{"formula": "PdNiCaAs₂", "sg": "I4̄m2", "xc": "r2SCAN", "Ni 3d orbital occupancy per atom": 9.0, "occupied Ni 3d band centre relative to EF [eV]": -1.69, "Pd 4d orbital occupancy per atom": 9.3, "occupied Pd 4d band centre relative to EF [eV]": -3.81, "As 4s orbital occupancy per atom": 1.7, "occupied As 4s band centre relative to EF [eV]": -11.95}
{"formula": "ReCs₂I₆", "sg": "Fm3̄m", "xc": "r2SCAN+rVV10", "Cs 5p orbital occupancy per atom": 6.0, "centre of gravity of the occupied Cs 5p states with respect to the top of the valence band [eV]": -7.49, "Re 5d orbital occupancy per atom": 5.6, "centre of gravity of the occupied Re 5d states with respect to the top of the valence band [eV]": -2.62, "I 5p orbital occupancy per atom": 5.4, "centre of gravity of the occupied I 5p states with respect to the top of the valence band [eV]": -1.66}
{"formula": "C₂₄H₂₆N₈", "sg": "P1̄", "xc": "r2SCAN+rVV10", "C 2p orbital occupancy per atom": 2.7, "centre of gravity of the occupied C 2p states with respect to the top of the valence band [eV]": -5.05, "H 1s orbital occupancy per atom": 0.7, "centre of gravity of the occupied H 1s states with respect to the top of the valence band [eV]": -5.22, "N 2p orbital occupancy per atom": 3.3, "centre of gravity of the occupied N 2p states with respect to the top of the valence band [eV]": -3.82}
{"formula": "C₄H₁₂AgNSe₅", "sg": "Cc", "xc": "r2SCAN+rVV10", "Ag 4d orbital occupancy per atom": 9.8, "centre of gravity of the occupied Ag 4d states with respect to the top of the valence band [eV]": -3.46, "C 2p orbital occupancy per atom": 3.0, "centre of gravity of the occupied C 2p states with respect to the top of the valence band [eV]": -6.92, "N 2p orbital occupancy per atom": 2.3, "centre of gravity of the occupied N 2p states with respect to the top of the valence band [eV]": -7.93}
{"formula": "ZnFeSi4O10", "sg": "P4/ncc", "xc": "r2SCAN+U", "O 2p orbital occupancy per atom": 5.2, "centre of gravity of the occupied O 2p states with respect to the top of the valence band [eV]": -4.08}
{"formula": "CsCoAcF6", "sg": "Imma", "xc": "r2SCAN+U", "Ac 5f orbital occupancy per atom": 0.4, "centre of gravity of the occupied Ac 5f states with respect to the top of the valence band [eV]": -3.79, "F 2p orbital occupancy per atom": 5.6, "centre of gravity of the occupied F 2p states with respect to the top of the valence band [eV]": -3.53}
{"formula": "Co₄ErB", "sg": "P6/mmm", "xc": "r2SCAN", "Er 5d orbital occupancy per atom": 2.3, "occupied Er 5d band centre relative to EF [eV]": -2.91, "Co 3d orbital occupancy per atom": 7.8, "occupied Co 3d band centre relative to EF [eV]": -2.50, "B 2p orbital occupancy per atom": 2.7, "occupied B 2p band centre relative to EF [eV]": -4.28}
{"formula": "SnCsPS₄", "sg": "Pnma", "xc": "r2SCAN+rVV10", "Cs 5p orbital occupancy per atom": 6.0, "centre of gravity of the occupied Cs 5p states with respect to the top of the valence band [eV]": -7.99, "Sn 5s orbital occupancy per atom": 1.9, "centre of gravity of the occupied Sn 5s states with respect to the top of the valence band [eV]": -5.03, "Sn 5p orbital occupancy per atom": 1.6, "P 3p orbital occupancy per atom": 2.8}
{"formula": "Y₅SrSe₆", "sg": "C2/m", "xc": "r2SCAN+rVV10", "Y 4d orbital occupancy per atom": 2.2, "Se 4p orbital occupancy per atom": 4.7, "occupied Se 4p band centre relative to EF [eV]": -5.13}
{"formula": "MgK₂SiSe₄", "sg": "I4̄2m", "xc": "r2SCAN+rVV10", "K 3p orbital occupancy per atom": 6.0, "centre of gravity of the occupied K 3p states with respect to the top of the valence band [eV]": -13.23, "Si 3p orbital occupancy per atom": 2.3, "Se 4p orbital occupancy per atom": 4.9, "centre of gravity of the occupied Se 4p states with respect to the top of the valence band [eV]": -1.57}
{"formula": "AgLaCaSe₃", "sg": "P2₁/m", "xc": "r2SCAN+rVV10", "Ag 4d orbital occupancy per atom": 9.8, "centre of gravity of the occupied Ag 4d states with respect to the top of the valence band [eV]": -4.01, "La 5d orbital occupancy per atom": 1.9, "La 4f orbital occupancy per atom": 0.2, "centre of gravity of the occupied La 4f states with respect to the top of the valence band [eV]": -1.49, "Se 4p orbital occupancy per atom": 4.9}
{"formula": "InBiSeS₂", "sg": "P2₁/m", "xc": "r2SCAN+rVV10", "Se 4p orbital occupancy per atom": 4.6, "centre of gravity of the occupied Se 4p states with respect to the top of the valence band [eV]": -2.03, "S 3p orbital occupancy per atom": 4.6, "centre of gravity of the occupied S 3p states with respect to the top of the valence band [eV]": -2.17}